First-principles data

Within HSE06+D3(BJ), C5H5NO3S (P2_1/c) (under 4 GPa pressure) is found to have a calculated electronic band gap of 4.21 eV.
Within HSE, Ba7PdBi2O2 (I4/mmm) is found to have a calculated electronic band gap of 0.00 eV.
Within r²SCAN+rVV10, the rubidium holmium yttrium selenide Rb3HoY2Se6 (C2/m) (remark: 4f levels left out) is found to have a calculated electronic band gap of 2.27 eV.
Within PBEsol+DMFT, the Li-Ru-Pd-In compound LiRuPdIn (F-43m) is found to have a calculated electronic band gap of 0.00 eV.
the Ag-Cu-Au-Sn compound AgCu2AuSn2 (I4mm) (+1.8% shear, axes [110] and [001]) was studied in r²SCAN+SOC, where its calculated electronic band gap equals 0.00 eV.
CaPdNiP2 (F222) was studied in WC, where its calculated electronic band gap equals 0.00 eV.
Within HSE12, the strontium lead tin telluride SrPb2SnTe4 (P4/mmm) (+1.5% shear, axes [110] and [001]) is found to have a calculated electronic band gap of 1.07 eV.
the actinium iron plutonium oxide AcFePuO6 (P312) was studied in HSE, where its calculated electronic band gap equals 2.58 eV.
Within r²SCAN, the Ga-Al compound Ga2Al7 (R-3m) is found to have a calculated electronic band gap of 0.00 eV.
the sodium palladium bromide NaPdBr5 (C2/c) was studied in HSE, where its calculated electronic band gap equals 0.46 eV.
SrThN2 (P63/mmc) was studied in r²SCAN, where its calculated electronic band gap equals 1.21 eV.
Within HSE06@PBE, t-hafnium oxide is found to have a calculated electronic band gap of 6.54 eV. In the lab, HfO2 (monoclinic, P21/c) shows a band gap of 6.0 eV (approximate).
Within r²SCAN, Ba2SrTc2N6 (C2/m) is found to have a calculated electronic band gap of 1.80 eV.
the indium aluminum arsenide In7AlAs8 (Amm2) was studied in r²SCAN, where its calculated electronic band gap equals 0.35 eV.
the copper indium telluride Cu5InTe4 (P1) was studied in r²SCAN+rVV10, where its calculated electronic band gap equals 0.28 eV.
the magnesium zinc selenide MgZn4Se5 (I-4m2) (biaxially strained by -1.5% in the (001) plane) was studied in DFT-LDA, where its calculated electronic band gap equals 1.60 eV.
Within DFT-LDA, hexagonal InGaO3 (P63/mmc) (-1.5% uniaxial strain along [11-20]) is found to have a calculated electronic band gap of 1.57 eV. As measured, unstrained InGaO3 (β-Ga2O3 type, C2/m) has a band gap of 3.3 eV (approximate).
the Dy-Mn compound Dy6Mn23 (Fm-3m) was studied in r²SCAN (remark: 4f levels left out), where its calculated electronic band gap equals 0.00 eV.
ZrSn2S3Se3 (P3m1) (biaxially strained by +1% in the (0001) plane) was studied in r²SCAN+D3(BJ), where its calculated electronic band gap equals 0.90 eV.
A (100) slab of Cr-Pd compound CrPd8 (I4/mmm) (8.2 Å slab) was studied in HSE03 (remark: not the ground state), where its calculated electronic band gap equals 0.00 eV.
Within DFT-LDA, hexagonal zinc metatitanate (+1% strain along the [0001] axis, no transverse cell relaxation) is found to have a calculated electronic band gap of 3.02 eV. Experimentally, unstrained ZnTiO3 (R-3) has a band gap of 3.06 eV.
the Hf-Zr-Ni-In compound Hf2Zr2Ni2In5 (P2/m) was studied in r²SCAN, where its calculated electronic band gap equals 0.00 eV.
the potassium gold oxide K3AuO2 (Ibam) was studied in revM11, where its calculated electronic band gap equals 8.32 eV.
the iron tin fluoride FeSnF4 (P2_1/c) was studied in r²SCAN+U, where its calculated electronic band gap equals 2.34 eV.
A film, in (010) orientation, of Ca-Pd-Ag compound Ca6Pd5Ag (≈15-Å-thick layer, film plane {110} in the underlying cubic frame, outermost Ca exchanged for La) was studied in MS-PBEl, where its calculated electronic band gap equals 0.00 eV.
the Ti-Mo compound Ti4Mo3 (Cm) (biaxially strained by -1% in the (010) plane) was studied in HSE, where its calculated electronic band gap equals 0.00 eV.
the silver niobium fluoride AgNb2F11 (Ibam) was studied in HSE, where its calculated electronic band gap equals 4.13 eV.
BaSiAs2 (I-42d) was studied in HSE06+D3, where its calculated electronic band gap equals 0.88 eV.
CuSbSe2 (R3m) was studied in HSE, where its calculated electronic band gap equals 0.00 eV. In experiments on CuSbSe2 (orthorhombic, Pnma), the optical gap is 1.05 eV (single crystal, solvothermally grown).
the W-Cu compound W4Cu (I4/mmm) was studied in LDA (VWN), where its calculated electronic band gap equals 0.00 eV.
Within GW (G0W0 from r²SCAN), Mg6GeO8 (Fm-3m) is found to have a calculated electronic band gap of 7.56 eV.
Pt2CuAl (P4/mmm) was studied in optB86b-vdW, where its calculated electronic band gap equals 0.00 eV.